formula; space group; method; remark; total magnetic moment [μB/formula unit]
Fe2TeSe6; P42/mnm; r2SCAN; another spin order may be lower; 6.30
KSnAs; P63mc; r2SCAN; -; 0.00